Simulation summary

* Ba1 Ca1 Ni1 Zn1 (space group R3m, rhombohedral): r²SCAN+rVV10 volume 30 Å³/atom
* Hf1 Y7 (space group Fm-3m, cubic): r²SCAN volume 32 Å³/atom